crystal & space group & method & remark & result \\
\hline
Sb3GaN2As2 & Cmm2 & r²SCAN & - & cell volume V (Z = 2) 345.7 Å³ \\
rhombohedral Sr2PdZn & R3m, rhombohedral & GGA-PBEsol & - & conventional cell volume (hexagonal axes) 384.8 Å³; number of formula units Z 3 \\
tetragonal Ti2Rh2AsP & P-4m2, tetragonal & r²SCAN & - & unit cell volume 97.28 Å³; number of atoms in the cell 6 \\
triclinic ZnAl2SeTe3 & P1, triclinic & PET-OMat-S (machine-learned potential) & - & cell volume (Z = 1) 210.1 Å³ \\
orthorhombic Ho2Mg3Ni2 & Cmmm, orthorhombic & r²SCAN & - & unit cell volume (14 atoms) 294.7 Å³ \\
rhombohedral Sc2ZnAl3 & R-3m, rhombohedral & r²SCAN & - & conventional cell volume (hexagonal axes, 18 atoms) 316.3 Å³ \\
tetragonal Pb4HgS5 & I4, tetragonal & LDA & doubtful & cell volume (20 atoms) 486.0 Å³ \\
Y4PdBi & P21/m & r²SCAN & - & volume of the conventional unit cell (Z = 2) 343.2 Å³; volume per atom 28.60 Å³ \\